First-principles data

Q: What does r²SCAN give for Na3MoO3F3 (R3, #146) (-1.5% (0001) biaxial strain)?
A: The lowest optical phonon frequency at Γ (imaginary shown as negative) is 133.8 1/cm, the orientationally averaged electronic relative permittivity εr,∞ is 2.459, the directionally averaged long-wavelength refractive index is 1.568 and the birefringence (ne − no) is -0.092.

Q: What does PET-OMAD-S (machine-learned potential) give for In2GaAlSb4 (Cm)?
A: The lowest optical phonon frequency at Γ (imaginary shown as negative) is 40.09 1/cm.